Computed values

Compound & Space group & Functional & Result \\
\hline
TiIrPdCu & F$\bar{4}$3m, #216 & PET-OMAD-S (machine-learned potential) & conventional cell volume 219.6 Å³; number of formula units Z 4; volume per atom 13.72 Å³ \\
Zr$_2$PtS$_6$ & P$\bar{3}$m1, #164 & rVV10 & conventional cell volume 195.9 Å³; number of formula units Z 1 \\
HfPd$_3$Zn$_2$ & P4/mmm, #123 & PBEsol & conventional cell volume (6 atoms) 91.41 Å³ \\
Ba$_4$O$_3$ & R$\bar{3}$m, #166 & r²SCAN & conventional cell volume (hexagonal axes) 550.8 Å³; number of atoms in the cell 21 \\